Computed values

| crystal | symmetry | system | functional | remark | result |
|---|---|---|---|---|---|
| GeSi<sub>3</sub> | P-4m2 | - | r²SCAN | - | largest longitudinal e 0.02 C/m²; largest longitudinal d 0.1 pC/N; largest shear d 0.3 pC/N; size of hydrostatic d 0.0 pC/N; largest longitudinal g 1.2 mV m/N; largest thickness coupling k2 0.0 % |
| BaZn<sub>4</sub> | I4/mmm | - | r²SCAN | - | formation energy -0.19 eV/atom |
| MgZn<sub>2</sub>S<sub>3</sub> | Imm2 | - | r²SCAN | - | density 3.379 g/cm³; mean distance to the nearest neighbour 2.352 Å; lattice constant a 3.870 Å; lattice constant b 11.63 Å; lattice constant c 5.488 Å; mean distance from the S site to its 4 nearest neighbours 2.374 Å |
| RhAsO<sub>4</sub> | I4<sub>1</sub>md | - | r²SCAN | - | non-polar reference's energy above the crystal 433 meV/atom |
| TiPtAuZn | F-43m | - | r²SCAN | - | wavelength (dip in reflectance) 460 nm; reflectance (dip in reflectance) 36 % |
| CoNi5Pt2 | I4/mmm | - | r²SCAN | - | site moments (Co) 2.16 μB; site moments (Pt) 0.26 μB |
| CaSi<sub>2</sub>B<sub>2</sub>O<sub>8</sub> | P-1 | (001)-oriented surface, O termination above 2 O, from the bulk band edges | r²SCAN | - | surface ionization energy 8.21 eV |
| MgZnSe<sub>2</sub> | R3m | iron-for-magnesium substitution (FeMg) | r²SCAN+rVV10 with HSE06 band edges | - | zero phonon line (electron capture at charge +1) 1.64 eV; relaxation energy (electron capture at charge +1) 0.25 eV; mean phonon energy (electron capture at charge +1) 32 meV; lower bound on the Huang Rhys factor (electron capture at charge +1) 7.7; classical barrier to nonradiative capture (electron capture at charge +1) 1.94 eV; emission peak if radiative (electron capture at charge +1) 1.39 eV |
| CoCu<sub>3</sub>C<sub>6</sub>N<sub>6</sub> | P-31m | lattice parameters set to CoAg<sub>3</sub>C<sub>6</sub>N<sub>6</sub> values | r²SCAN | - | mean distance to the nearest neighbour 1.354 Å; mean distance from the Cu site to its 2 nearest neighbours 1.882 Å |
| Sn<sub>7</sub>C | P-43m | applied [001]–[110] shear of +4.5% | PET-MAD-S 1.6 (machine-learned potential) | - | lowest optical phonon at the zone centre (negative if imaginary) 50.39 cm⁻¹ |
| Ga<sub>0.6875</sub>In<sub>0.3125</sub>As/Al<sub>0.375</sub>Ga<sub>0.625</sub>As<sub>0.9375</sub>P<sub>0.0625</sub> interface, coherently strained to (001)-oriented GaAs | - | - | HSE06+SOC | - | electron barrier from the first layer into the second 0.613 eV; hole barrier from the first layer into the second 0.367 eV; calculated first layer's gap 0.878 eV; calculated second layer's gap 1.858 eV |
| SrMgSn<sub>6</sub> | Amm2 | - | r²SCAN | - | calculated band gap with spin-orbit coupling 0.00 eV |
| Pb<sub>4</sub>H<sub>6</sub>Cl<sub>10</sub>Si<sub>4</sub> | P-1 | P = 3 GPa | r²SCAN+D3(BJ) | without LO-TO splitting | highest zone-center phonon frequency 1870 cm-1 |
| TiAgZnIn | P4mm | (110)-oriented surface, t<sub>film</sub> = 6.3 Å | r²SCAN | - | work function 4.20 eV |
| SrMnIrO<sub>6</sub> | P312 | for T = 600 K | r²SCAN+U | - | lattice thermal conductivity within one 100 nm grain (a) 3.3 W/(m K); lattice thermal conductivity within one 100 nm grain (b) 3.3 W/(m K); lattice thermal conductivity within one 100 nm grain (c) 1.7 W/(m K) |
| C<sub>12</sub>H<sub>17</sub>ClN<sub>4</sub>O | P-1 | - | r²SCAN+rVV10 | - | field gradient Vzz (O) -16.7 ×10²¹ V/m²; field gradient's asymmetry (O) 0.07; quadrupole coupling size (O) 10.3 MHz; highest NQR line (O) 3.10 MHz; field gradient Vzz (Cl) 34.6 ×10²¹ V/m²; field gradient's asymmetry (Cl) 0.18 |
| C<sub>20</sub>H<sub>56</sub>Br | Cmm2 | - | r²SCAN | - | least plasma energy over polarisations 0.00 eV; ratio of the second-greatest to the greatest of the three principal plasma energies 0.40; share of sunlight that a flat surface absorbs 76 %; transmittance of daylight through a film 10 nm thick 99 %; plasmonic quality −ε1/ε2 at 633 nm 0.00; reflectance at 633 nm 26 % |
| Fe<sub>6</sub>Al<sub>2</sub>B | P-62m | (21-30)-oriented surface | r²SCAN | - | surface energy 2.24 J/m2 |
| Ru<sub>2</sub>Al<sub>3</sub> | I4/mmm | (110)-plane biaxial strain: -3% | PBEsol+DMFT | - | largest lasting moment of a d shell in the paramagnet 0.000 μB; largest instantaneous moment of a d shell 1.350 μB; mass enhancement of the quasiparticles 1.073 |
| Al<sub>10</sub>Ge<sub>2</sub>O<sub>19</sub> | Cmc2<sub>1</sub> | (010)-oriented surface, AlO<sub>2</sub> termination above Al | r²SCAN | - | outer atoms move out from slab middle (Al) -0.43 Å |
| C<sub>6</sub>H<sub>12</sub>Li<sub>2</sub>O<sub>12</sub>S<sub>2</sub> | P-1 | - | r²SCAN+rVV10 | - | isochoric specific heat at 298 K 1.17 J/(g K) |
| Hf<sub>2</sub>AgZn | P4mm | - | r²SCAN | - | absorption of a small sphere in water (400 to 700 nm) 11 μm²/μm³; absorption of a small sphere in water (700 to 1350 nm) 4.8 μm²/μm³ |
| In<sub>2</sub>Te<sub>3</sub>S<sub>2</sub> | C2/m | temperature: 300, bands: hse06, carriers: electrons, doping: 19 | strained cells' levels (r²SCAN, without spin-orbit coupling) | - | electrons' deformation potential 2.1 eV |
| Cu2HgSiTe2S2 | C2 | - | r²SCAN | - | energy above hull 76 meV/atom; cohesive energy 3.21 eV/atom; density 6.01 g/cm³; formation energy with spin-orbit coupling -0.288 eV/atom |
| CdAl<sub>3</sub>N | Pm-3m | - | r²SCAN | - | lowest optical phonon at the zone centre (negative if imaginary) 117.6 cm⁻¹ |
| BaSrGeO<sub>4</sub> | P2<sub>1</sub>/m | - | r²SCAN | - | elastic constant (C11) 102 GPa; elastic constant (C12) 30.9 GPa; elastic constant (C13) 55.0 GPa; elastic constant (C22) 77.6 GPa; elastic constant (C23) 38.3 GPa; elastic constant (C33) 139 GPa |
| Tl<sub>4</sub>SmY<sub>3</sub>S<sub>8</sub> | R-3m | - | r²SCAN+rVV10 | 4f levels left out | energy above hull 1 meV/atom; density 5.94 g/cm³; formation energy with spin-orbit coupling -1.695 eV/atom |
| Bi<sub>3</sub>(TeO<sub>6</sub>)(BO<sub>3</sub>) | P6<sub>3</sub> | free holes | r²SCAN+SOC | - | Seebeck coefficient at 300 K (doping 1e+18 per cm³) 577 μV/K; Seebeck coefficient at 300 K (doping 1e+19 per cm³) 380 μV/K; Seebeck coefficient at 300 K (doping 1e+20 per cm³) 200 μV/K; Seebeck coefficient at 300 K (doping 1e+21 per cm³) 77 μV/K |
| Sr<sub>2</sub>Ga<sub>2</sub>O<sub>5</sub> | Pbca | for T = 300 K | r²SCAN | - | cubic forces at classical thermal displacements percent of harmonic 18; four phonon percent of heat carrying phonons scattering 12; tunnelling percent of conductivity 24 |
| C<sub>11</sub>H<sub>15</sub>BO<sub>3</sub> | P-1 | - | r²SCAN+rVV10 shifted to the HSE06 gap | - | onset of direct absorption at 1 per μm 4.86 eV; calculated onset above band gap 0.45 eV; onset of direct absorption at 10 per μm 4.98 eV; direct absorption at 589 nm 0.00 per μm; efficiency of an ideal solar cell 0.5 μm thick by direct absorption 0.0 % |
| Ti<sub>2</sub>O<sub>3</sub>F | Pnnm | - | r²SCAN+U shifted to the HSE06 gap | - | calculated onset above band gap 0.39 eV; onset of direct absorption at 10 per μm 1.63 eV; direct absorption at 589 nm 62 per μm; efficiency of an ideal solar cell 0.5 μm thick by direct absorption 21.4 % |
| BiSb3Te6 | R-3m | - | r²SCAN+rVV10 shifted to the HSE06 gap | - | refractive index at 589 nm (across c) 5.36; refractive index at 589 nm (along c) 7.38 |